Computed values

| Compound | Symmetry | Method | Sc–Au nearest-neighbor distance [Å] | Mg–Mg nearest-neighbor distance [Å] |
|---|---|---|---|---|
| ScMgAu | P6₃/mmc | r2SCAN meta-GGA | 2.78 | 2.92 |